Within r2SCAN + spin-orbit coupling, free holes in monoclinic AgAsSe3F6 (C2/m) is found to have a Seebeck coefficient at 300 K (doping 1e+18 per cm³) of 667 μV/K, a Seebeck coefficient at 300 K (doping 1e+19 per cm³) of 469 μV/K, a Seebeck coefficient at 300 K (doping 1e+20 per cm³) of 274 μV/K and a Seebeck coefficient at 300 K (doping 1e+21 per cm³) of 94 μV/K.